With r²SCAN, we obtain for Ag2CsP6O18 (C2/m) a d_NN(P–O) of 1.47 angstrom, a d_NN(Ag–O) of 2.05 angstrom and a d_NN(Cs–O) of 3.28 angstrom.